| compound | functional | remark | result | experiment |
|---|---|---|---|---|
| Sb/Ga$_{2}$AsSb (001) | r²SCAN with HSE06 band edges | this method failed a lab check: a barrier's change between two contacts on one III–V crystal; this method failed a lab check: a barrier's change between two nitrides or other such compounds on Si or Ge | Schottky barrier to the conduction band 0.17 eV; Schottky barrier to the valence band 0.24 eV | - |
| Ti$_{5}$Si$_{3}$ (0001) on Al$_{2}$TiO$_{5}$ (011) | r²SCAN+rVV10 with HSE06 band edges | this method failed a lab check: a barrier's change between two metals on one substrate | Schottky barrier to the conduction band 0.499 eV; Schottky barrier to the valence band 4.22 eV | - |
| 1L MoSi$_{2}$N$_{4}$/Bi (0001) interface | r²SCAN+rVV10 with HSE06 band edges | this method failed a lab check: a barrier's change between two contacts, against spectra | Schottky barrier to the conduction band 0.203 eV; Schottky barrier to the valence band 2.17 eV | - |
| 1L SnS$_{2}$/NbS$_{2}$ interface | r²SCAN+rVV10 with HSE06 band edges | this method failed a lab check: a barrier's change between two contacts, against spectra | Schottky barrier to the conduction band 1.22 eV; Schottky barrier to the valence band 1.25 eV | - |
| P4/mmm FePt(100) on F-43m GaP(110) | r²SCAN+rVV10 with HSE06 band edges | this method failed a lab check: a barrier's change between two metals on one substrate | Schottky barrier to the conduction band 1.28 eV; Schottky barrier to the valence band 0.928 eV | - |
| C2/c Cu6Sn5(001) on F-43m CdTe(110) | r²SCAN+rVV10 with HSE06 band edges | this method failed a lab check: a barrier's change between two metals on one substrate | Schottky barrier to the conduction band 0.41 eV; Schottky barrier to the valence band 0.88 eV | - |
| hexagonal C (0001) on PbZrO$_{3}$ (100) | r²SCAN+rVV10 with HSE06 band edges | this method failed a lab check: a barrier's change between two metals on one substrate | Schottky barrier to the conduction band 2.48 eV; Schottky barrier to the valence band 1.05 eV | - |
| LaC2 on AlGaN2(000-1) | r²SCAN with HSE06 band edges | this method failed its lab check | Schottky barrier to the conduction band 1.90 eV; Schottky barrier to the valence band 2.29 eV | - |
| Cr$_{3}$C (001) on V$_{2}$O$_{5}$ (001) | r²SCAN+rVV10 with HSE06 band edges | this method failed a lab check: a barrier's change between two metals on one substrate | Schottky barrier to the conduction band 0.28 eV; Schottky barrier to the valence band 2.55 eV | - |
| ZrNi$_{3}$/SiGe (110) | r²SCAN with HSE06 band edges | this method failed its lab check | Schottky barrier to the conduction band 0.50 eV; Schottky barrier to the valence band 0.54 eV | - |
| Ga on GaAs(110) | r²SCAN with HSE06 band edges | this method failed a lab check: a barrier's change between two contacts on one III–V crystal; this method failed a lab check: a barrier's change between two nitrides or other such compounds on Si or Ge | Schottky barrier to the conduction band 0.86 eV; Schottky barrier to the valence band 0.37 eV | Ga on GaAs: Schottky barrier for electrons 0.59 eV (single crystal, (110) face, in situ cleaved, n-type, UPS), Schottky barrier for holes 0.44 eV ((100) face, 5e+16 carriers per cm³, p-type, thick Ga film, thermal activation I-V) |
| La$_{3}$Sn$_{7}$/AlP (001) | r²SCAN with HSE06 band edges | this method failed its lab check | Schottky barrier to the conduction band 0.65 eV; Schottky barrier to the valence band 1.61 eV | - |
| LaSi/Si (001), with Sr segregated at the interface | r²SCAN with HSE06 band edges | this method failed its lab check | Schottky barrier to the conduction band 0.26 eV; Schottky barrier to the valence band 0.86 eV | - |
| Ti$_{3}$InN (110) on ZnGeAs$_{2}$ (101) | r²SCAN+rVV10 with HSE06 band edges | this method failed a lab check: a barrier's change between two metals on one substrate | Schottky barrier to the conduction band 0.75 eV; Schottky barrier to the valence band 0.27 eV | - |
| ZrSi$_{2}$ (010) on SrSb$_{2}$O$_{6}$ (10$\bar{1}$2) | r²SCAN+rVV10 with HSE06 band edges | this method failed a lab check: a barrier's change between two metals on one substrate | Schottky barrier to the conduction band 0.02 eV; Schottky barrier to the valence band 4.84 eV | - |
| a-Si$_{0.7}$Tb$_{0.3}$O$_{1.59}$N$_{0.18}$ on a GaN substrate | r²SCAN with hybrid band edges | a learned potential made the glass; this method failed a lab check: barrier for electrons; 4f levels left out | conduction-edge offset (barrier for electrons) 2.90 eV | - |
| TaB$_{2}$ (0001) on PtS$_{2}$ (0001) | r²SCAN+rVV10 with HSE06 band edges | this method failed a lab check: a barrier's change between two metals on one substrate | Schottky barrier to the conduction band 0.70 eV; Schottky barrier to the valence band 0.50 eV | - |
| Ti3SiC2 on GaN(10-10) | r²SCAN with HSE06 band edges | this method failed its lab check | Schottky barrier to the conduction band 0.68 eV; Schottky barrier to the valence band 2.47 eV | Ti3SiC2 on GaN: Schottky barrier for holes 0.7 eV (p-type; sputtered Ti-Si-C film annealed at 1073 K to form Ti3SiC2, current-voltage) |
| CoSi (111) on La$_{2}$O$_{2}$S (0001) | r²SCAN+rVV10 with HSE06 band edges | this method failed a lab check: a barrier's change between two metals on one substrate | Schottky barrier to the conduction band 1.46 eV; Schottky barrier to the valence band 2.63 eV | - |
| GdB$_{2}$/3C-SiC (001) | r²SCAN with HSE06 band edges | this method failed its lab check; 4f levels left out | Schottky barrier to the conduction band 0.54 eV; Schottky barrier to the valence band 1.68 eV | - |
| NbPd$_{3}$ (001) on Cu$_{2}$ZnGeSe$_{4}$ (001) | r²SCAN+rVV10 with HSE06 band edges | this method failed a lab check: a barrier's change between two metals on one substrate | Schottky barrier to the conduction band 0.37 eV; Schottky barrier to the valence band 0.42 eV | - |
| Mo$_{2}$C/c-BN (001) | r²SCAN with HSE06 band edges | this method failed its lab check | Schottky barrier to the conduction band 3.03 eV; Schottky barrier to the valence band 2.76 eV | - |
| ScCo/4H-SiC (000$\bar{1}$) | r²SCAN with HSE06 band edges | this method failed its lab check | Schottky barrier to the conduction band 2.27 eV; Schottky barrier to the valence band 0.87 eV | - |
| V$_{3}$Si (110) on AlAs (110) | r²SCAN+rVV10 with HSE06 band edges | this method failed a lab check: a barrier's change between two metals on one substrate | Schottky barrier to the conduction band 0.74 eV; Schottky barrier to the valence band 1.24 eV | - |
| Re/ZnS (110) | r²SCAN with HSE06 band edges | this method failed a lab check: a barrier's change between two contacts on one III–V crystal; this method failed a lab check: a barrier's change between two nitrides or other such compounds on Si or Ge | Schottky barrier to the conduction band 1.29 eV; Schottky barrier to the valence band 2.07 eV | - |
| LaAlO$_{3}$ (10$\bar{1}$0) (rhombohedral perovskite structure)–Ba (110) interface | r²SCAN+rVV10 with HSE06 band edges | - | Schottky barrier to the conduction band 0.73 eV | - |
| Cr on CdZnTe2(001) | r²SCAN with HSE06 band edges | this method failed a lab check: a barrier's change between two contacts on one III–V crystal; this method failed a lab check: a barrier's change between two nitrides or other such compounds on Si or Ge | Schottky barrier to the conduction band 0.624 eV; Schottky barrier to the valence band 0.853 eV | - |
| Ni2Si on Si(001), with segregated Ga | r²SCAN with HSE06 band edges | this method failed its lab check | Schottky barrier to the conduction band 0.64 eV; Schottky barrier to the valence band 0.48 eV | - |
| tetragonal YSi$_{2}$ (001) on BaMg$_{2}$P$_{2}$ (10$\bar{1}$1) | r²SCAN+rVV10 with HSE06 band edges | this method failed a lab check: a barrier's change between two metals on one substrate | Schottky barrier to the conduction band 0.404 eV; Schottky barrier to the valence band 1.35 eV | - |
| VPt2 on SiGe(110) | r²SCAN with HSE06 band edges | this method failed its lab check | Schottky barrier to the conduction band 0.93 eV; Schottky barrier to the valence band 0.11 eV | - |
| Cmcm ZrSi2(021) on F-43m GaP(110) | r²SCAN+rVV10 with HSE06 band edges | this method failed a lab check: a barrier's change between two metals on one substrate | Schottky barrier to the conduction band 0.99 eV; Schottky barrier to the valence band 1.22 eV | - |
| Ni$_{4}$B$_{3}$/GaAs (001) | r²SCAN with HSE06 band edges | this method failed its lab check | Schottky barrier to the conduction band 0.62 eV; Schottky barrier to the valence band 0.61 eV | - |